Calculated properties

r2SCAN+U gives the F6Ni3O6Sb4(110) surface (I-43m) (outermost layer half a plane of Ni2F2, subsurface Sb) a shift of the outer F atoms toward the vacuum, relative to the slab midplane of 0.10 angstrom and a shift of the outer Ni atoms toward the vacuum, relative to the slab midplane of -0.25 angstrom.
r²SCAN predicts that Ir9NiW2 (P4/mmm) (remark: metallic, and in good metals electrons carry most of the heat) has a bulk/shear modulus ratio of 1.65, a vl of 5.47 km/s, a transverse sound velocity of 3.16 km/s, a mean sound speed of 3.51 km/s, a Debye temperature θD of 432 K and a κph,min of 1.1 W m⁻¹ K⁻¹.
HSE12s predicts that BRh3Zr (Pm-3m) has a lowest optical phonon frequency at Γ (imaginary shown as negative) of 128.7 cm^-1.
rev-vdW-DF2 gives the Ag2GaSiSr(100) surface (I4mm) (4.4 Å thick film) a theoretical energy band gap of 0.00 eV.
r2SCAN+rVV10 predicts that amorphous Zr0.58La0.3Si0.12O1.85 (remark: a learned potential made the glass) has a cv (harmonic, 100 K) of 0.179 J g⁻¹ K⁻¹, a cv (harmonic, 150 K) of 0.270 J g⁻¹ K⁻¹, a cv (harmonic, 200 K) of 0.339 J g⁻¹ K⁻¹, a cv (harmonic, 250 K) of 0.389 J g⁻¹ K⁻¹, a cv (harmonic, 300 K) of 0.425 J g⁻¹ K⁻¹ and a cv (harmonic, 400 K) of 0.472 J g⁻¹ K⁻¹.
r2SCAN+U+rVV10 gives the Ni9O10(120) surface (P-1) a surface energy of 1.38 J/m2.
r²SCAN gives AlBaCa (I4mm) a bulk modulus K of 20 GPa.
r²SCAN gives Y2ScP2 (P4/mbm) a single-crystal elastic constant C11 of 164 GPa, a single-crystal elastic constant C12 of 55.4 GPa, a single-crystal elastic constant C13 of 52.3 GPa, a single-crystal elastic constant C33 of 174 GPa, a single-crystal elastic constant C44 of 65.3 GPa and a single-crystal elastic constant C66 of 65.1 GPa.
PBEsol gives CCr2N3Zr2 (Imm2) (ferromagnetic order) a net spin moment of 0.14 μ_B/atom.
HSE06 gives a neutral Sb vacancy (next to 2 Y) in Ba3YSb3 (C2/c) (28-atom cell, from the pure elements) (remark: doubtful: it includes the strain energy of another functional's geometry) a ΔEf of 3.83 eV.
r2SCAN+rVV10 predicts that ordered Cs0.4Li0.6Br (C2/m) has a single-crystal elastic constant C11 of 31.3 GPa, a single-crystal elastic constant C12 of 16.3 GPa, a single-crystal elastic constant C13 of 12.9 GPa, a single-crystal elastic constant C22 of 27.4 GPa, a single-crystal elastic constant C23 of 9.1 GPa and a single-crystal elastic constant C33 of 30.0 GPa.
r2SCAN+rVV10 gives Ba3Pt2Sb4 (C2/m) a color coordinate L* of 70, a CIELAB a* of 0.00, a color parameter b* of 0.00 and a chroma in the CIE L*a*b* colour space of 1.